Simulation summary

Ca5Ga2Sb6 (space group Pbam) by HSE06 with spin–orbit coupling → intrinsic c-axis conductivity normalised by the relaxation time τ at room temperature 0.021 ×10¹⁸ per Ω m s, intrinsic c-axis conductivity normalised by the relaxation time τ at 600 K 1.1 ×10¹⁸ per Ω m s, intrinsic c-axis conductivity normalised by the relaxation time τ at 900 K 4.6 ×10¹⁸ per Ω m s
Cd2P3I (space group C2/c, No. 15) by r2SCAN with spin–orbit coupling → intrinsic σ/τ at 900 K 0.0014 ×10¹⁸ per Ω m s